Calculated properties

compound & symmetry & theory & result \\
\hline
alpha-Sn & - & revTPSS & conventional cell volume 280.3 Å³; number of atoms in the cell 8 \\
Y4Ag2InAl & R-3m, no. 166 & DFT (r2SCAN) & volume of the conventional unit cell (hexagonal axes) 594.5 Å³; number of formula units Z 3 \\
NaV2O5 & Pmmn, no. 59 & r²SCAN+D3 & conventional cell volume 188.3 Å³; number of formula units Z 2; volume per atom 11.77 Å³ \\
ilmenite-type NaNbO3 & - & optB88-vdW & unit-cell volume (hexagonal axes) 390.5 Å³; number of atoms in the cell 30 \\
PI3 & R-3, no. 148 & CHGNet 0.3.0+D3(BJ) (machine-learned potential) & cell volume (hexagonal axes, 24 atoms) 904.6 Å³; volume per atom 37.69 Å³ \\
Sn3PbSeS3 & P4/mmm, no. 123 & r²SCAN+SOC & conventional cell volume (8 atoms) 204.6 Å³ \\
Ba2CrTaO6 & Fm-3m, no. 225 & r²SCAN+U & cell volume (Z = 4) 523.6 Å³; volume per atom 13.09 Å³ \\
HfSe5 & Pmmn, no. 59 & rev-vdW-DF2 & conventional cell volume 322.6 Å³; number of atoms in the cell 12 \\
AgNb3O8 & C2/c & MACE-MPA-0+D3(BJ) (machine-learned potential) & volume of the conventional unit cell 612.7 Å³; number of atoms in the cell 48; volume per atom 12.76 Å³ \\
InGaAl2Se6 & Cm, no. 8 & DFT-PBE & cell volume V 517.1 Å³; number of formula units Z 2 \\
Nb2AuC & R-3m, no. 166 & SOGGA & unit cell volume (hexagonal axes, 12 atoms) 174.1 Å³; volume per atom 14.51 Å³ \\
D03 Ta3W & Fm-3m & DFT-PBEsol & unit cell volume 272.7 Å³; number of atoms in the cell 16; volume per atom 17.04 Å³ \\
LaAsP & P21/c & PET-OMAD-S (machine-learned potential) & unit-cell volume 278.6 Å³; number of formula units Z 4 \\
Sn5PbO8 & P-1, no. 2 & r²SCAN+rVV10 & volume of the unit cell 234.1 Å³; number of formula units Z 1 \\
Cs2LiCoH6 & P-3m1, no. 164 & r²SCAN+rVV10 & volume of the unit cell 149.7 Å³; number of formula units Z 1 \\
Sr7Cu16TiO24 & C2, no. 5 & r²SCAN+U & cell volume V (96 atoms) 1255 Å³ \\
Hf2PtNiSn2 & R3m, no. 160 & PET-OMat-S (machine-learned potential) & cell volume V (hexagonal axes, 18 atoms) 366.8 Å³; volume per atom 20.38 Å³ \\
HfZr2NiSi4 & Pm & DFT-PBEsol & cell volume V (Z = 1) 129.1 Å³ \\
SrI2 & R-3m, no. 166 & r²SCAN+D4 & volume of the unit cell (hexagonal axes, 18 atoms) 837.8 Å³ \\
Sr2Zn2GeSn & P-6m2, no. 187 & PET-OMat-S (machine-learned potential) & unit-cell volume (6 atoms) 161.8 Å³ \\
wurtzite AlP & P63mc, no. 186 & DFT-PBEsol & cell volume V 81.85 Å³; number of formula units Z 2 \\
TaZnGe2 & P4/mmm, no. 123 & rev-vdW-DF2 & unit cell volume 66.91 Å³; number of atoms in the cell 4; volume per atom 16.73 Å³ \\
GdZn3O4 & P21/m, no. 11 & DFT (r2SCAN) & unit-cell volume 1030 Å³; number of atoms in the cell 80 \\
Ca2SF2 & I4/mmm, no. 139 & PET-MAD-S 1.6 (machine-learned potential) & unit cell volume 166.5 Å³; number of atoms in the cell 10; volume per atom 16.65 Å³ \\
GaAlNP & P3m1 & PET-OMat-S (machine-learned potential) & cell volume V 63.70 Å³; number of formula units Z 1 \\
Ca2(O2)F2 & C2/m & DFT (r2SCAN) & cell volume V (12 atoms) 156.6 Å³ \\
cubic BaSnO3 & Pm-3m, no. 221 & MACE-MPA-0 (machine-learned potential) & cell volume 73.24 Å³; number of atoms in the cell 5; volume per atom 14.65 Å³ \\
Lu5Pt3B & P63/mcm, no. 193 & DFT (r2SCAN) & volume of the conventional unit cell (Z = 2) 364.0 Å³ \\
Ni5AlAs & P4/mmm, no. 123 & DFT (r2SCAN) & unit cell volume (Z = 1) 82.88 Å³ \\
SrCu5Te6 & C2/m & DFT-PBEsol & volume of the unit cell 580.1 Å³; number of atoms in the cell 24 \\
NaMoTl2F6 & Fm-3m, no. 225 & hybrid DFT (HSE06) & unit cell volume (40 atoms) 661.1 Å³ \\
ScRuCuAl & Pmmm & DFT (r2SCAN) & volume of the conventional unit cell (4 atoms) 58.88 Å³; volume per atom 14.72 Å³ \\